Simulation summary

In9Co2 [P21/c] by r²SCAN => D(EF) 0.36 per eV per atom
Zn2SeS [R3m], Al incorporated on the Zn sublattice, 3a (0, 0, 0), allowed μi giving the lowest defect ΔHf by r²SCAN with HSE06 band edges => ΔHf (EF = E_VBM + Eg/2) -0.18 eV
PdCo2Ti3 [P4/mmm] by r²SCAN => CIELAB lightness L* 73, a* 3, CIELAB b* -5, chroma C* 6
Cu6Fe2SnS8 [P-4m2], at 300 K by r²SCAN => phonon thermal conductivity 4.2 W/(m K), monoisotopic lattice thermal conductivity 4.3 W/(m K), lattice thermal conductivity κL for 100 nm grains 2.0 W/(m K), lattice contribution to the thermal diffusivity 2.0 mm²/s, ρc_v 2.10 MJ/(m³ K), heat-capacity-weighted anharmonic phonon linewidth as a percentage of frequency 3.6
MnSrSb2(100) surface [P4/nmm], MnSrSb2 termination above MnSrSb2 by r²SCAN+rVV10 => azimuthally averaged tensile surface stress 0.2 N/m
CoCuSe6 [P-1] by r²SCAN => D(EF) 0.12 per eV per atom
fluorite CdF2 [Fm-3m], hole-type charge carriers by r²SCAN+SOC => Seebeck coefficient at 300 K and a carrier concentration of 1e+18 cm⁻³ 802 μV/K, Seebeck coefficient at 300 K and a carrier concentration of 1e+19 cm⁻³ 604 μV/K, Seebeck coefficient at 300 K and a carrier concentration of 1e+20 cm⁻³ 406 μV/K, Seebeck coefficient at 300 K and a carrier concentration of 1e+21 cm⁻³ 214 μV/K
Ni2VSi2 [P4/mbm] by HSE => calculated Eg 0.0 eV
Ru(0001)–Ti-terminated PbTiO3(100) interface by r²SCAN+rVV10 (remark: this method failed a lab check: a work of adhesion's change between two substrates) => ideal work of separation 2.05 J/m², Wad (capped at 2γ_metal) 2.05 J/m², equilibrium contact angle 112 degrees
SnInSrBa [Amm2] by r²SCAN => unscreened Drude plasma energy 1.86 eV, lowest principal unscreened plasma frequency 0.60 eV, lowest plasmon energy ħω_pl 10.19 eV, onset of interband transitions 0.33 eV, percentage of solar radiation absorbed by an opaque slab 57 %, visible transmittance T_vis at a film thickness of 10 nm 29 %
Zr6PdSb2 [P-62m], 121Sb Mössbauer spectrum by r²SCAN => isomeric shift of Sb referred to InSb 2.12 mm/s, eQV_zz(Sb) -0.87 mm/s, main component Vzz of the EFG tensor at Sb 1.99 ×10²¹ V/m², asymmetry parameter η of the Sb EFG tensor 0.00
AgC2N3 [P3121] by r²SCAN and r²SCAN+rVV10 => electronic part of the relative permittivity (εel) 3.84, ε_ion 3.90, index of refraction 1.96, double refraction 0.641, sub-gap reflectivity R 0.105, αe 9.30 Å³ per formula unit
RhNiF6 [R-3] by r²SCAN+U shifted to the HSE06 gap => ordinary index no at 589 nm (E ⊥ c) 2.03, c-axis refractive index at 589 nm 2.19
α-CaF2, H–H defect pair (H_i–H_i) by HSE => total magnetic moment in charge state +2 0 μB, total magnetic moment in charge state 0 0 μB, total magnetic moment in charge state -2 0 μB
GaRhTi [P-62m] by r²SCAN => ρλ product along the least favorable axis 49.6 ×10⁻¹⁶ Ω m²
AgF3 [Pnma] by r²SCAN shifted to the HSE06 gap => index of refraction for a-polarized light (589 nm) 5.00, n (E ∥ b, λ = 589 nm) 4.91, c-axis refractive index at 589 nm 4.84